First-principles data

Na3AgO2 (Ibam, orthorhombic), interstitial hydrogen; r2SCAN with HSE06 band edges; zero phonon line (hole capture at charge 0) 1.44 eV; relaxation energy (hole capture at charge 0) 0.82 eV; mean phonon energy (hole capture at charge 0) 52 meV; lower bound on the Huang Rhys factor (hole capture at charge 0) 15.7; classical barrier to nonradiative capture (hole capture at charge 0) 0.12 eV; emission peak if radiative (hole capture at charge 0) 0.62 eV
Sr2BiGeS5 (Cmc21); HSE06; calculated band gap with spin-orbit coupling 0.00 eV
Y3Sc2S7 (C2/m, monoclinic); r2SCAN; volume 21.3 Å³/atom
Zr2Rh2Zn (Immm, orthorhombic); r2SCAN; field gradient Vzz (Zn) 9.28 ×10²¹ V/m²; field gradient's asymmetry (Zn) 0.72; quadrupole coupling size (Zn) 27.4 MHz; highest NQR line (Zn) 7.57 MHz
Ca3Al4Si6 (P-3m1, trigonal), (10-13) facet; r2SCAN; surface energy 0.66 J/m2
Ca2PtSnO6 (P2_1/c, monoclinic), tin-site vacancy; r2SCAN with HSE06 band edges; transition level above valence band (-3/-4) 1.75 eV; transition level below conduction band (-3/-4) 1.00 eV
NbReSeTe3 (P3m1, trigonal); vdW-DF-C09; volume 23.9 Å³/atom
TeO3 (R32, rhombohedral), carriers: electrons; HSE06; least vertical distance from the electrons' band to the next, near its edge, in HSE06, up to 5 eV 0.81 eV
Zr6NS (R32, rhombohedral); r2SCAN; bulk modulus 125 GPa
BaTeSe3 (Pnma, orthorhombic); r2SCAN+rVV10; hole mass (along c) 0.58 m_e; hole mass (along b) 0.98 m_e; hole mass (along a) 2.4 m_e
Cs6H5F (C2/m); r2SCAN+rVV10; electron effective mass 0.57 m_e
Ba2MnTaO6 (I4/mmm), (001) surface, ending in MnTaO4 over O, from the bulk band edges; r2SCAN+U; surface ionization energy 5.62 eV
ordered Cd0.875Hg0.125S (P3m1, trigonal); PBEsol; hole mass (harmonic mean over directions) 0.321 m_e; shear modulus (Hill average) 17.13 GPa; Young's modulus (Hill average) 47.00 GPa; elastic constant C11 85.47 GPa; elastic constant C12 52.49 GPa
SrInGaSe4 (I222, orthorhombic); rMS-RPBEl; electron effective mass 0.39 m_e
B2P2N2Br4Cl6 (Cmce, orthorhombic); r2SCAN+rVV10 shifted to the HSE06 gap; refractive index at 589 nm (along a) 1.84; refractive index at 589 nm (along b) 1.84; refractive index at 589 nm (along c) 1.76
ZrCo5Si3 (P6_3/m, hexagonal); r2SCAN; field gradient Vzz (Zr) 4.56 ×10²¹ V/m²; field gradient's asymmetry (Zr) 0.20; quadrupole coupling size (Zr) 19.4 MHz; highest NQR line (Zr) 5.77 MHz
Nb5Ru6Sb (Immm, orthorhombic); r2SCAN; unscreened plasma energy of free electrons 2.97 eV; least unscreened plasma energy over polarisations 2.00 eV; lowest plasmon 23.18 eV; sunlight absorbed by an opaque piece 41 %; daylight through a 10 nm film 11 %; width of hyperbolic range 0.00 eV
Cr3SnN (Pm-3m, cubic); PBEsol; density 8.205 g/cm³; mean distance to the nearest neighbour 2.101 Å; lattice constant a 3.880 Å; mean distance from the Sn site to its 12 nearest neighbours 2.744 Å [experiment: a = 3.974 Å (cubic antiperovskite)]
Ti5Mo (P-1, triclinic), (001) facet, 19.8 Å slab; LDA; work function 4.43 eV
Sm3ONSe2 (C2/m, monoclinic); r2SCAN; distance to the next valence band 0.00 eV
Fr2PbBi2 (C2/m, monoclinic); r2SCAN+rVV10; plasma frequency 0.31 eV; rms Fermi velocity 2.06 ×10⁵ m/s; lowest plasma frequency 0.23 eV; highest plasma frequency 0.38 eV; resistivity times mean free path along best axis 774 ×10⁻¹⁶ Ω m²
BaSrCuSi3 (Fmmm, orthorhombic); r2SCAN; sunlight absorbed by an opaque piece 59 %; daylight through a 10 nm film 34 %; width of hyperbolic range 0.00 eV; mean interband ε2 from 800 to 2500 nm 15
Ca8Mn5Ti3O23 (Pmm2, orthorhombic); r2SCAN+U; states at the Fermi level 0.035 per eV per atom
Pt2Te2Se3S5 (P1, triclinic); AK13 (remark: doubtful); hole mass (harmonic mean over directions) 1.084 m_e
Li7N2Br (Cmmm, orthorhombic); r2SCAN + SOC; valence spin splitting 0.00 meV; valence spin splitting coefficient α 0.00 eV Å; conduction spin splitting 0.00 meV; conduction spin splitting coefficient α 0.00 eV Å
V2(SO4)3 (C2/c); r2SCAN+U; effective density of valence states at 300 K 2.1e+20 per cm³; distance to the next valence band of its spin 0.00 eV; distance to the valence top of the other spin 1.18 eV
Cs2BiF6 (Fm-3m, cubic); r2SCAN shifted to the HSE06 gap; refractive index at long wavelengths 1.55; electronic permittivity 2.41; refractive index at 589 nm 1.57
U3Ni3Sn4 (I-43d, cubic); r2SCAN; field gradient Vzz (Ni) -1.10 ×10²¹ V/m²; field gradient's asymmetry (Ni) 0.84; quadrupole coupling size (Ni) 4.29 MHz; highest NQR line (Ni) 2.39 MHz; field gradient Vzz (Sn) 6.19 ×10²¹ V/m²; field gradient's asymmetry (Sn) 0.16
M'-YTaO4, (100) biaxial strain, ε = -2%; CHGNet 0.3.0 (machine-learned potential); energy relative to the unstrained cell 6.561 meV/atom; mean in-plane stress, positive in tension -4.173 GPa
Sc3HfGeSi7 (Pmm2, orthorhombic); r2SCAN; wavelength (dip in reflectance) 460 nm; reflectance (dip in reflectance) 48 %
ordered YbGe0.75Si0.25 (Pmm2, orthorhombic); r2SCAN; states at the Fermi level per eV per atom of its element (Yb 5d) 0.61; states at the Fermi level per eV per atom of its element (Yb 4f) 0.96; states at the Fermi level per eV per atom of its element (Ge 4s) 0.018; states at the Fermi level per eV per atom of its element (Ge 4p) 0.22; states at the Fermi level per eV per atom of its element (Si 3p) 0.21
YBiO4 (P2/c, monoclinic), neutral bismuth-site vacancy, Bi-rich; r2SCAN; unrelaxed formation energy 11.00 eV; change of net moment 1 μB